Computed values

At the DD-r2SCANH level, Ba$_{2}$Mg$_{2}$BiSbH$_{2}$ (P4mm) (1 + 1 superlattice) shows a calculated energy band gap of 1.51 eV.
At the HSE12s level, the (0001) Ti$_{4}$Ir$_{3}$ surface (P6$_{3}$/m) (11.0 Å film) shows a calculated energy band gap of 0.00 eV.
At the DFT-HSE06 level, Na$_{2}$SrMgBi$_{2}$ (Pmc2$_{1}$) shows a calculated energy band gap of 0.47 eV.
At the DFT-r2SCAN level, Ba$_{2}$Pt$_{3}$AuGa$_{4}$ (P$\bar{4}$m2) shows a calculated energy band gap of 0.00 eV.
According to r2SCAN+rVV10, FrBaAsSe$_{4}$ (P2$_{1}$/m) has a calculated energy band gap of 1.13 eV.
At the DFT-HSE06 level, the (100) Ag$_{2}$Al surface (P4/nmm) (7.1 Å film) shows a calculated energy band gap of 0.00 eV.
At the HISS level, tetragonal PbTiO3 (P4mm) (+1.5% shear strain between [110] and [001]) shows a calculated energy band gap of 3.81 eV.
At the DFT-HSE06 level, V$_{2}$O$_{4}$(SO$_{4}$) (Pnma) shows a calculated energy band gap of 2.45 eV.
At the DFT-HSE06 level, Ru(TeO$_{3}$)$_{2}$ (P2$_{1}$/c) shows a calculated energy band gap of 2.09 eV.
At the DFT-r2SCAN level, BaMo$_{3}$O$_{10}$ (barium trimolybdate) (P2$_{1}$/c) shows a calculated energy band gap of 2.75 eV.
According to DFT-r2SCAN, LaSbO$_{4}$ (lanthanum orthoantimonate) (P2$_{1}$/c) has a calculated energy band gap of 3.00 eV.
At the DFT-HSE06 level, K2Se2O5 (P1) shows a calculated energy band gap of 4.87 eV.
At the DFT-HSE06 level, Mn$_{4}$OF$_{6}$ (P6$_{3}$mc) shows a calculated energy band gap of 3.99 eV.
At the LDA (VWN) level, the (001) surface of V3Ru (Cmcm) (10.4 Å film) shows a calculated energy band gap of 0.00 eV.
According to DFT-HSE06, CrAu$_{4}$ (C2/m) (+4.5% biaxial strain in the (001) plane, other dimensions held) has a calculated energy band gap of 0.00 eV.
At the DD-r2SCANH level, LiH (lithium hydride) (P6$_{3}$/mmc) shows a calculated energy band gap of 4.08 eV.
At the DFT-r2SCAN level, Pt2NiSi3 (R3m) (-2% biaxial strain in the (11-20) plane) shows a calculated energy band gap of 0.00 eV.
At the DFT-HSE06 level, K$_{2}$Co(SeO$_{4}$)$_{2}$·6H$_{2}$O (P2$_{1}$/c) shows a calculated energy band gap of 4.66 eV.
At the DFT-HSE06 level, KCaYBr6 (P-31c) shows a calculated energy band gap of 5.67 eV.
At the HISS level, GeO (germanium(II) oxide) (P2$_{1}$/m) shows a calculated energy band gap of 3.26 eV.
According to PBEsol+DMFT, CaCrMnP$_{2}$ (I$\bar{4}$m2) (-1.5% biaxial strain in the (100) plane) has a calculated energy band gap of 0.00 eV.
According to DFT-HSE06, a random alloy of AlNb0.9Ta0.1O4 (C2/m) has a calculated energy band gap of 5.12 eV.
According to DFT-HSE06, Cs4In2BiSb3 (Cmcm) has a calculated energy band gap of 1.09 eV.
According to rev-vdW-DF2, a 2D slab of Pb$_{2}$Bi$_{2}$S$_{5}$ (two layers, turned 180°, S over S) has a calculated energy band gap of 0.92 eV.